DFT results

Formula & Space group & Case & Method & Remark & Result & lab value \\
\hline
chalcopyrite ZnSiP2 & I-42d & on the r2SCAN+D4 structure & r2SCAN & - & electronic contribution to the dielectric constant 9.48 & electronic permittivity 9.26 (in the basal plane, 300 K, infrared reflectivity) \\
monoclinic BiTlP$_{2}$S$_{6}$ & P2$_{1}$, monoclinic & - & r2SCAN & - & electronic contribution to the dielectric constant 6.58; ionic dielectric constant ε$_{ion}$ 14.8; refractive index (RI) 2.57; optical birefringence 0.073; reflectivity below the band gap 0.193; electronic polarizability α$_{e}$ 38.8 Å³ per formula unit & - \\
orthorhombic magnesium iron fluoride (MgFeF$_{4}$) & Cmmm, orthorhombic & - & r2SCAN+U and HSE06 & - & electronic contribution to the dielectric constant 2.13; ionic dielectric constant ε$_{ion}$ 3.90; refractive index (RI) 1.46; optical birefringence 0.029; reflectivity below the band gap 0.035; electronic polarizability α$_{e}$ 4.54 Å³ per formula unit & - \\
Cs$_{3}$HSe$_{2}$O$_{8}$ phase III & - & - & r2SCAN & has imaginary modes & electronic contribution to the dielectric constant 2.52; refractive index (RI) 1.59; optical birefringence 0.046; reflectivity below the band gap 0.052; electronic polarizability α$_{e}$ 22.0 Å³ per formula unit; maximum polar LO phonon wavenumber 1556 1/cm & - \\
cubic lanthanum gold antimonide (La$_{3}$Au$_{3}$Sb$_{4}$) & I$\bar{4}$3d, cubic & - & r2SCAN and r2SCAN+rVV10 & - & electronic contribution to the dielectric constant 22.5; ionic dielectric constant ε$_{ion}$ 5.38; refractive index (RI) 4.75; optical birefringence 0.000; reflectivity below the band gap 0.425; electronic polarizability α$_{e}$ 54.9 Å³ per formula unit & - \\
monoclinic AgP$_{3}$O$_{8}$ & C2/m, monoclinic & - & r2SCAN & has imaginary modes & electronic contribution to the dielectric constant 2.84; ionic dielectric constant ε$_{ion}$ 5.89; refractive index (RI) 1.69; optical birefringence 0.068; reflectivity below the band gap 0.065; electronic polarizability α$_{e}$ 12.9 Å³ per formula unit & - \\
monoclinic calcium lanthanum ruthenium oxide (CaLa$_{2}$RuO$_{6}$) & P2$_{1}$/c, monoclinic & - & HSE06 & - & electronic contribution to the dielectric constant 4.71; refractive index (RI) 2.17; optical birefringence 0.047; reflectivity below the band gap 0.136; electronic polarizability α$_{e}$ 18.1 Å³ per formula unit & - \\
tetragonal CuSrO$_{2}$ & - & - & PBEsol+U & - & electronic contribution to the dielectric constant 9.43; ionic dielectric constant ε$_{ion}$ 7.64; refractive index (RI) 3.07; optical birefringence 1.454; reflectivity below the band gap 0.259; electronic polarizability α$_{e}$ 9.18 Å³ per formula unit & - \\
orthorhombic Sr$_{3}$GeSe$_{4}$ & Pmm2, orthorhombic & - & r2SCAN and r2SCAN+rVV10 & - & electronic contribution to the dielectric constant 6.66; ionic dielectric constant ε$_{ion}$ 55.8; refractive index (RI) 2.58; optical birefringence 0.324; reflectivity below the band gap 0.195; electronic polarizability α$_{e}$ 36.2 Å³ per formula unit & - \\
cubic RbClO4 & F-43m & - & HSE06 & - & electronic contribution to the dielectric constant 2.04; refractive index (RI) 1.43; optical birefringence 0.000; reflectivity below the band gap 0.031; electronic polarizability α$_{e}$ 6.77 Å³ per formula unit & RbClO4 (orthorhombic): refractive index 1.4701 (at 589 nm, single value) \\
ZnAl4As4Se & R3m & - & r2SCAN & - & electronic contribution to the dielectric constant 7.87; ionic dielectric constant ε$_{ion}$ 2.30; refractive index (RI) 2.81; optical birefringence 0.018; reflectivity below the band gap 0.225; electronic polarizability α$_{e}$ 38.0 Å³ per formula unit & - \\
tetragonal magnesium mercury cadmium sulfide (MgHg$_{2}$CdS$_{4}$) & I$\bar{4}$2m, tetragonal & - & r2SCAN and r2SCAN+rVV10 & - & electronic contribution to the dielectric constant 6.24; ionic dielectric constant ε$_{ion}$ 6.99; refractive index (RI) 2.50; optical birefringence 0.050; reflectivity below the band gap 0.183; electronic polarizability α$_{e}$ 29.9 Å³ per formula unit & - \\
trigonal PtCaTeO$_{6}$ & P312, trigonal & - & r2SCAN & - & electronic contribution to the dielectric constant 4.25; ionic dielectric constant ε$_{ion}$ 4.70; refractive index (RI) 2.06; optical birefringence 0.411; reflectivity below the band gap 0.120; electronic polarizability α$_{e}$ 14.6 Å³ per formula unit & - \\
monoclinic MgTeO$_{4}$ & P2/c, monoclinic & - & r2SCAN & - & electronic contribution to the dielectric constant 3.60; ionic dielectric constant ε$_{ion}$ 6.08; refractive index (RI) 1.90; optical birefringence 0.159; reflectivity below the band gap 0.096; electronic polarizability α$_{e}$ 7.32 Å³ per formula unit & - \\
trigonal barium strontium sulfide (Ba$_{2}$SrS$_{3}$) & P$\bar{3}$m1, trigonal & - & HSE06 & - & electronic contribution to the dielectric constant 4.28; refractive index (RI) 2.07; optical birefringence 0.004; reflectivity below the band gap 0.121; electronic polarizability α$_{e}$ 23.0 Å³ per formula unit & - \\
orthorhombic Cr$_{2}$MnTeO$_{8}$ & Cmmm, orthorhombic & - & HSE06 & - & electronic contribution to the dielectric constant 5.61; refractive index (RI) 2.37; optical birefringence 0.297; reflectivity below the band gap 0.165; electronic polarizability α$_{e}$ 17.6 Å³ per formula unit & - \\